Computed values

Task: estimate the HSE06 result for SiTe (space group Cmc2_1).
Answer: calculated Eg^dir 1.08 eV, calculated E_gap with SO coupling 0.92 eV and calculated lowest direct energy gap with spin–orbit effects 1.08 eV
Experiment gives SiTe (amorphous) an optical gap of 1.24 eV (mobility edge to mobility edge transition, pump-probe reflectivity).

Task: estimate the r²SCAN result for RhTaGe (space group Pnma).
Answer: ε2 at 3 eV excluding the intraband (Drude) term 18 and ε2 at 5 eV excluding the intraband (Drude) term 9.9